Simulation summary

According to a search for other structures (r²SCAN, from learned potentials' guesses), AgHgMg (space group No. 107) has a height above the crystal of the lowest other structure that a search finds of 10 meV per atom.